| compound | symmetry | method | birefringence | refractive index | observed |
|---|---|---|---|---|---|
| Mo₃Ba₂O₁₀ | No. 12 | HSE06, on the structure from r2SCAN+U, of the electrons alone, at long wavelengths | 0.356 | 2.383 | - |
| Ga2GeSe | I-42d | HSEsol, of the electrons alone, at long wavelengths | 0.075 | 3.382 | - |
| Pr₂Te₄O₁₁ | No. 15 | HSE06, of the electrons alone, at long wavelengths | 0.251 | 1.981 | - |
| SnTi₂O₆ | No. 136 | r2SCAN, of the electrons alone, at long wavelengths | 0.149 | 2.416 | - |
| orthorhombic TiLa₂O₅ | - | HSE06, of the electrons alone, at long wavelengths | 0.032 | 1.984 | - |
| cubic BAs | - | r2SCAN, of the electrons alone, at long wavelengths | 0.000 | 3.053 | refractive index 3.04 (zincblende, at 908 nm) |
| Zr₅Sc₂O₁₃ | No. 146 | r2SCAN, of the electrons alone, at long wavelengths | 0.005 | 2.211 | - |
| Li5Mg2AlP4 | I-42m | r2SCAN, of the electrons alone, at long wavelengths | 0.031 | 2.520 | - |